Simulation summary

According to r2SCAN meta-GGA, Y4As3P [Cmmm] has a compression modulus of 83 GPa.

At the r2SCAN+rVV10 level, CoMg2Sn [P6_3/mmc, no. 194] shows a formation enthalpy of -0.04 eV atom⁻¹.

At the r2SCAN meta-GGA level, As4BaCu2Sr [Amm2, no. 38] shows an elastic constant C11 of 114 GPa, an elastic constant C12 of 56.9 GPa, an elastic constant C13 of 31.4 GPa, an elastic constant C22 of 95.6 GPa, an elastic constant C23 of 40.2 GPa and an elastic constant C33 of 120 GPa.

At the r2SCAN + SOC level, TaTe4 [P4/mcc, no. 124] (remark: The undoped crystal's own electrons and holes change the coefficient by 10 μV/K or more up to 10²¹ per cm³ at 300 K, up to 10²¹ at 600 K and up to 10²¹ at 900 K, and the second set's often at heavier doping and lower temperature too. Those values, of which some even have their sign reversed, hang on the overlap, and on giving electrons and holes the same relaxation time. r2SCAN can close a real gap. HSE06 gives these bands no gap) shows a n_i(300 K) of 1.1e+21 per cm³, a n_i(600 K) of 1.2e+21 per cm³ and a n_i(900 K) of 1.2e+21 per cm³.